DFT results

Crystal; Space group; System; Theory; Remark; Result
α-iron tetraphosphide; P2₁/c; -; r2SCAN+SOC; The undoped crystal's own electrons and holes change the coefficient by 10 μV/K or more up to 10¹⁸ per cm³ at 900 K, and the second set's often at heavier doping and lower temperature too. Those values hang on the gap, and on giving electrons and holes the same relaxation time. r2SCAN usually makes a gap too narrow; electrical conductivity per relaxation time σ/τ of the undoped material at 600 K 6e-05 ×10¹⁸ per Ω m s
(331)-oriented cubic distrontium silicide surface; Fm3̄m; terminated by Sr over Si, from the bulk band edges; r²SCAN; -; surface IP 2.93 eV
tetragonal Mg₆ScY; P4/mmm; -; r²SCAN; -; mean atomic volume 24.1 Å^3/atom
monoclinic cesium cadmium orthophosphate (CsCdPO₄); P2₁; -; r²SCAN; -; "elastic constant C11 29.6 GPa; elastic constant C12 21.6 GPa; elastic constant C13 26.5 GPa; elastic constant C22 69.3 GPa; elastic constant C23 27.0 GPa; elastic constant C33 62.7 GPa"
monoclinic F₅MgRh; C2/c; -; r²SCAN; -; theoretical direct band gap 1.75 eV
Sc3Pd4In2; P-3m1; -; r²SCAN; -; "ε_1 at 633 nm -2.8; imaginary part of the dielectric constant at a wavelength of 633 nm 11"
trigonal F₆InKZn; P3̄1c; -; r²SCAN; -; "EFG tensor eigenvalue V_zz for K -0.89 ×10²¹ V/m²; EFG asymmetry parameter η at the K site 0.00; magnitude of C_Q(K) 1.29 MHz; highest K NQR frequency 0.646 MHz; EFG tensor eigenvalue V_zz for Zn 0.90 ×10²¹ V/m²; EFG asymmetry parameter η at the Zn site 0.00"
olivine-type Ca₂Se₄Si; -; -; r²SCAN; -; "ρ_calc 3.55 g cm⁻³; energy relative to competing phases -1 meV atom⁻¹; atomization energy per atom 4.26 eV/atom"